{"compound": "TaVO5 (tantalum vanadium oxide)", "space_group": "P21/m, #11", "method": "PET-MAD-S 1.6 (machine-learned potential)", "cell volume V [Å³]": 180.5, "number of atoms in the cell": 14, "volume per atom [Å³]": 12.90}
{"compound": "delafossite YCuO2", "space_group": "R-3m, #166", "method": "PBEsol", "cell volume V (hexagonal axes) [Å³]": 180.6, "number of atoms in the cell": 12}
{"compound": "GaAlPN", "space_group": "Pmm2, #25", "method": "r2SCAN", "cell volume V (4 atoms) [Å³]": 60.47}
{"compound": "C10H14Cl4N4Zn", "space_group": "C2/c", "method": "r²SCAN+rVV10", "cell volume V (Z = 4) [Å³]": 1502}
{"compound": "Lu2YAlO6 (lutetium yttrium aluminum oxide)", "space_group": "R-3, #148", "method": "LDA", "cell volume V (hexagonal axes, Z = 3) [Å³]": 355.2}
{"compound": "ordered CaGe0.5Si0.5N2", "space_group": "I-4, #82", "method": "r²SCANh", "cell volume V [Å³]": 199.5, "number of atoms in the cell": 16, "volume per atom [Å³]": 12.47}
{"compound": "WNi3P5 (tungsten nickel phosphide)", "space_group": "P4/mmm, #123", "method": "r²SCAN+rVV10", "cell volume V (Z = 1) [Å³]": 123.5, "volume per atom [Å³]": 13.72}
{"compound": "K2AgTaS4 (potassium silver tantalum sulfide)", "space_group": "Fddd, #70", "method": "PBE", "cell volume V (Z = 8) [Å³]": 1868}
{"compound": "HgPbSe2 (mercury lead selenide)", "space_group": "P-4m2, #115", "method": "mBEEF", "cell volume V [Å³]": 138.7, "number of atoms in the cell": 4}
{"compound": "K4CaI6 (potassium calcium iodide)", "space_group": "R-3c, #167", "method": "r²SCAN+rVV10", "cell volume V (hexagonal axes) [Å³]": 2736, "number of atoms in the cell": 66}
{"compound": "CdHgMgO3 (cadmium mercury magnesium oxide)", "space_group": "Cc, #9", "method": "MACE-MPA-0 (machine-learned potential)", "cell volume V (Z = 4) [Å³]": 376.1}
{"compound": "La2Sr2Zn", "space_group": "Fmmm", "method": "SevenNet-l3i5 (machine-learned potential)", "cell volume V [Å³]": 786.0, "number of atoms in the cell": 20}